Computed values

Compound	Space group	Functional	Result
SrY2S4	Fd-3m	DFT (r2SCAN)	conventional cell volume 1595 Å³; number of atoms in the cell 56
ReCl₂	R3̄m	DFT (r2SCAN)	unit-cell volume (hexagonal axes) 160.2 Å³; number of atoms in the cell 9